DFT (PBE) gives cubic perovskite KNbO3 a cell volume of 65.18 Å³ and a number of formula units Z of 1.
r2SCAN+D4 gives LiAlSi2O6 in I-4 a unit-cell volume (Z = 4) of 479.6 Å³ and a volume per atom of 11.99 Å³.